SnSe in Pm$\bar{3}$m was studied in HSEsol, where its cell volume equals 46.76 Å³ and its number of atoms in the cell equals 2.